Simulation summary

Compound; Space group; observed; Theory; Result
NASICON-type RbSn2(PO4)3; -; density 4.187 g/cm³ (NASICON type, single crystal, 298 K, X-ray density, single-crystal X-ray diffraction); DFT-r2SCAN; "shear modulus 54.1 GPa; Young's modulus 125 GPa; Poisson ratio 0.16; density 4.18 g/cm³; hydrostatic bulk modulus 57.7 GPa; universal anisotropy index 0.50"
Na3Pt4Ge4 (sodium platinum germanide); I-43m, No. 217; -; DFT-r2SCAN; "shear modulus 29.8 GPa; Young's modulus 81.1 GPa; Poisson ratio 0.36; density 8.51 g/cm³; hydrostatic bulk modulus 96.8 GPa; universal anisotropy index 0.03"
CaCu5-type EuCu5; -; -; DFT-r2SCAN; "shear modulus 41.3 GPa; Young's modulus 109 GPa; Poisson ratio 0.32; density 8.58 g/cm³; hydrostatic bulk modulus 102 GPa; universal anisotropy index 0.06"
Mg2CdAs2 (magnesium cadmium arsenide); I4_1/acd, No. 142; -; DFT-r2SCAN; "shear modulus 24 GPa; Young's modulus 64 GPa"
HfRh6Ge3P; P-6m2, No. 187; -; DFT-r2SCAN; "shear modulus 79.5 GPa; Young's modulus 213 GPa; Poisson ratio 0.34; density 10.8 g/cm³; hydrostatic bulk modulus 219 GPa"
ZrH2Te; R3m, No. 160; -; DFT-r2SCAN; "shear modulus 59.0 GPa; Young's modulus 145 GPa; Poisson ratio 0.23; density 6.44 g/cm³; hydrostatic bulk modulus 88.8 GPa; universal anisotropy index 0.53"
Sr2RhPdAl4; Amm2; -; DFT-r2SCAN; "shear modulus 36.1 GPa; Young's modulus 89.7 GPa; Poisson ratio 0.24; density 4.58 g/cm³; hydrostatic bulk modulus 55.1 GPa; universal anisotropy index 0.71"
AgHg2InS4 (silver mercury indium sulfide); I-42m, No. 121; -; DFT-r2SCAN; "shear modulus 15 GPa; Young's modulus 40 GPa"